We ran PBEsol on Sr6AgPt (P-3) and found that its conventional cell volume is 1028 Å³, its number of formula units Z is 3 and its volume per atom is 42.82 Å³.